First-principles data

Pt2Cm5O12 [C2/m] | DFT-r2SCAN | formation energy with spin-orbit coupling: -2.607 eV/atom | states at Fermi level with spin-orbit coupling: 0.46 per eV per atom